| crystal | symmetry | method | remark | result |
|---|---|---|---|---|
| monoclinic FeAgNa2O3 | P21/c, No. 14 | r2SCAN | - | magnetic moment 0.00 μB/formula unit |
| monoclinic CdCu2GeTeSe3 | Cm, No. 8 | B3LYP | - | net moment 0.00 μB/formula unit |
| PrGeSi | Imma | rMS-RPBEl | doubtful: the cells may differ in a second way, such as a distortion that only some of them made, so their differences needn't come from the stated change; other calculations of this phase find no net moment | total magnetic moment 2.28 μB/formula unit |
| LiSc2HfC2 | P63/mmc | r2SCAN | - | total magnetic moment 0.00 μB/formula unit |
| tetragonal BiPd3Mg4 | P4/mmm, No. 123 | PBE | - | net magnetic moment 0.00 μB per formula unit |
| Cs2RbK6P3 | Pmmn | LAK | - | total magnetic moment per formula unit 0.00 Bohr magnetons |
| tetragonal Be3Rh2 | I4/mmm, No. 139 | r2SCAN | - | magnetic moment per formula unit 0.00 μB |
| orthorhombic VK2Cl3F | Immm, No. 71 | HSE12s | not the ground state | magnetic moment 3.00 μB/formula unit |
| V2W10N13 | P4/mbm | r2SCAN | - | total magnetic moment per formula unit 0.00 μB |
| tetragonal PdPtNi2 | P4/mmm, No. 123 | r2SCAN | - | magnetic moment 2.53 μB/formula unit |
| cubic sodium tetrahydridoborate | P-43m, No. 215 | PBE | - | magnetic moment 0.00 μB per formula unit |
| orthorhombic GaTi4ZrHfCsSi9Te2 | Pmmm, No. 47 | r2SCAN+rVV10 | - | total magnetic moment per formula unit 0.00 Bohr magnetons |